DFT results

Cr15KS24 (P2/m, No. 10); DFT (r2SCAN); mean surface energy of the equilibrium morphology: 0.21 J/m2; percentage of total facet area from the dominant form in the equilibrium morphology: 75 %; ECS flatness: 5.1; equilibrium crystal shape (ECS) elongation: 1.5; E_form (5 nm NP): -0.949 eV/atom
ordered Mg0.5Hg0.5Se (I-42d, No. 122); r2SCAN+rVV10; mean surface energy of the equilibrium morphology: 0.46 J/m2; percentage of total facet area from the dominant form in the equilibrium morphology: 61 %; ECS flatness: 1; equilibrium crystal shape (ECS) elongation: 1.07; equilibrium crystal shape (ECS) sphericity Ψ: 0.924; E_form (5 nm NP): -0.725 eV/atom
Na2Si2O5 (sodium disilicate) (Aem2, No. 39); DFT (r2SCAN); mean surface energy of the equilibrium morphology: 0.45 J/m2; percentage of total facet area from the dominant form in the equilibrium morphology: 42 %; ECS flatness: 1.06; E_form (5 nm NP): -2.647 eV/atom
PtSrO3 (Pnma, No. 62); DFT (r2SCAN); mean surface energy of the equilibrium morphology: 0.76 J/m2; percentage of total facet area from the dominant form in the equilibrium morphology: 61 %; ECS flatness: 1.2; equilibrium crystal shape (ECS) elongation: 2.82; equilibrium crystal shape (ECS) sphericity Ψ: 0.78; E_form (5 nm NP): -1.608 eV/atom
CdHg4TeS4 (I-4m2, No. 119), face: (1 1 10); r2SCAN+rVV10; mean surface energy of the equilibrium morphology: 0.327 J/m2; percentage of total facet area from the dominant form in the equilibrium morphology: 28 %; ECS flatness: 1.32; equilibrium crystal shape (ECS) elongation: 1; equilibrium crystal shape (ECS) sphericity Ψ: 0.91; E_form (5 nm NP): -0.217 eV/atom
Ta8SeS (Cm); DFT (r2SCAN); mean surface energy of the equilibrium morphology: 0.68 J/m2; percentage of total facet area from the dominant form in the equilibrium morphology: 77 %; ECS flatness: 6.02; equilibrium crystal shape (ECS) elongation: 1.11; equilibrium crystal shape (ECS) sphericity Ψ: 0.54; E_form (5 nm NP): -0.141 eV/atom